Computed values

palladium germanide (PdGe$_{2}$) in Pnnm, No. 58 | GGA-PBEsol | conventional cell volume (Z = 2): 103.5 Å³